{"formula": "orthorhombic Cl2Cu3Se", "sg": "Imm2, orthorhombic", "xc": "DFT-r2SCAN", "density [g/cm³]": 4.75, "energy above competing phases [meV/atom]": 38, "cohesive energy [eV/atom]": 3.25, "states at Fermi level [per eV per atom]": 0.51}
{"formula": "cubic BiCdPt", "sg": "F-43m, cubic", "xc": "r2SCAN+rVV10, with independent particles", "film's extinction coefficient k at 193 nm": 2.08, "film's refractive index n at 193 nm": 1.10}
{"formula": "orthorhombic Ba2CuLa4O10Pt", "sg": "Cmmm, orthorhombic", "xc": "DFT-r2SCAN", "energy above hull [meV/atom]": 1, "cohesive energy [eV/atom]": 6.10, "density [g/cm³]": 7.43, "formation energy with spin-orbit coupling [eV/atom]": -2.892}
{"formula": "trigonal F2O6P2Sn", "sg": "P-3, trigonal", "case": "at 300 K", "xc": "r2SCAN+rVV10", "median speed (heat carriers along the best direction) [km/s]": 2.5, "median lifetime (heat carriers along the best direction) [ps]": 9.5}
{"formula": "Y2Pt3Si2", "sg": "Pbam", "xc": "DFT-r2SCAN", "reflectance (450 nm) [%]": 46, "reflectance (550 nm) [%]": 48, "reflectance (633 nm) [%]": 50, "reflectance (650 nm) [%]": 49}
{"formula": "orthorhombic SnV3", "sg": "Cmcm, orthorhombic", "xc": "DFT-r2SCAN", "states at the Fermi level per eV per atom of its element (V 3d)": 0.92, "states at the Fermi level per eV per atom of its element (Sn 5s)": 0.006, "states at the Fermi level per eV per atom of its element (Sn 5p)": 0.15}
{"formula": "monoclinic As3SbSi2Zn2", "sg": "C2, monoclinic", "case": "arsenic-site carbon, site 2b at 0 0.76 0.5", "xc": "DD-RSH-CAM", "transition level above valence band (0/-1) [eV]": 0.02, "transition level below conduction band (0/-1) [eV]": 1.38}
{"formula": "tetragonal FeV8", "sg": "I4/mmm, tetragonal", "xc": "DFT-r2SCAN", "electrons per atom (filled shells, V 3d)": 4.0, "band centre from the Fermi level (filled shells, V 3d) [eV]": -1.45, "electrons per atom (filled shells, Fe 3d)": 6.8, "band centre from the Fermi level (filled shells, Fe 3d) [eV]": -2.23}
{"formula": "orthorhombic NaNpS4U", "sg": "Imma, orthorhombic", "xc": "r2SCAN+rVV10", "energy above hull [meV/atom]": 93, "cohesive energy [eV/atom]": 5.28, "density [g/cm³]": 5.33, "formation energy with spin-orbit coupling [eV/atom]": -1.777}
{"formula": "tetragonal InPt2Y2", "sg": "P4/mbm, tetragonal", "xc": "phonons alone in PBEsol, at 300 K, with spin-orbit coupling", "phonon-limited resistivity at 300 K, with spin-orbit coupling [μΩ cm]": 47.56, "mean free path of electrons at 300 K, with spin-orbit coupling [nm]": 4.1}
{"formula": "triclinic Ag4Al5", "sg": "P-1, triclinic", "xc": "DFT-r2SCAN", "elastic constant (C24) [GPa]": -1.0, "elastic constant (C25) [GPa]": -10.0, "elastic constant (C26) [GPa]": 1.5, "elastic constant (C34) [GPa]": 1.0, "elastic constant (C35) [GPa]": 1.1, "elastic constant (C36) [GPa]": -0.2}
{"formula": "TiMnCu4In2", "sg": "P4/mmm", "xc": "DFT-r2SCAN", "wavelength (dip in reflectance) [nm]": 410, "reflectance (dip in reflectance) [%]": 43}
{"formula": "walstromite (BaCa2O9Si3)", "case": "silicon-site phosphorus, site 2i at 0.23 0.74 0.48, in the growth that favours it most", "xc": "r2SCAN with HSE06 band edges", "formation energy with Fermi level at valence band top (charge +1) [eV]": -2.98, "formation energy with Fermi level at valence band top (charge -1) [eV]": 6.42}
{"formula": "trigonal Al4AsP2Sb", "sg": "P3m1, trigonal", "xc": "DFT-r2SCAN", "transverse speed of sound in a polycrystal [km/s]": 3.604, "elastic Debye temperature [K]": 418.5}
{"formula": "monoclinic H3NaSSe", "sg": "C2/m, monoclinic", "xc": "r2SCAN+rVV10", "mean electron effective mass [electron masses]": 0.45}
{"formula": "tetragonal AlInTiZr", "sg": "P4mm, tetragonal", "xc": "DFT-r2SCAN", "nearest neighbours (Ti–Al) [Å]": 2.81, "nearest neighbours (Zr–Al) [Å]": 2.96, "nearest neighbours (In–In) [Å]": 2.99}
{"formula": "monoclinic AgCd5", "sg": "Cm, monoclinic", "xc": "DFT-r2SCAN", "resistivity at 300 K of a square wire 8 nm wide in r2SCAN [μΩ cm]": 19.9}
{"formula": "monoclinic BiGeO5Sn", "sg": "P21, monoclinic", "xc": "r2SCAN+rVV10", "formation energy [eV per atom]": -1.64}
{"formula": "tetragonal CaCrO10Si4", "sg": "P4/ncc, tetragonal", "case": "at 300 K", "xc": "r2SCAN+U", "median lifetime (heat carriers along the worst direction) [ps]": 2.2}
{"formula": "tetragonal Cl2Cu2O5Te2(100) surface", "sg": "P-4, tetragonal", "case": "top layer half a plane of O, then Cl, from the bulk band edges", "xc": "DFT-HSE06", "surface electron affinity [eV]": 4.75}
{"formula": "tetragonal La4O8Pt3", "sg": "I4/mmm, tetragonal", "xc": "DFT-r2SCAN", "lowest optical phonon at the zone centre (negative if imaginary) [cm⁻¹]": -31.80}
{"formula": "monoclinic CsLiSO3·2H2O", "sg": "Cm, monoclinic", "xc": "DFT-r2SCAN", "mean on site force constant (Cs) [N/m]": 32, "mean on site force constant (Li) [N/m]": 79, "mean on site force constant (H) [N/m]": 257, "mean on site force constant (S) [N/m]": 738, "mean on site force constant (O) [N/m]": 378}
{"formula": "hexagonal CuGePa", "sg": "P63/mmc, hexagonal", "xc": "DFT-r2SCAN", "root-mean-square Fermi velocity [10⁵ m/s]": 1.76}
{"formula": "monoclinic NbPd4Ta", "sg": "C2/m, monoclinic", "xc": "DFT-r2SCAN", "mean distance from Nb to its 12 nearest neighbours [Å]": 2.802}